Crystal & Space group & Theory & Spin magnetisation [T] \\
\hline
Fe₃Ni₃Pd₂ & Pmmm, orthorhombic & r2SCAN+SOC & 1.44 \\
CrAsTe & Pca21 & r2SCAN+SOC & 0.53 \\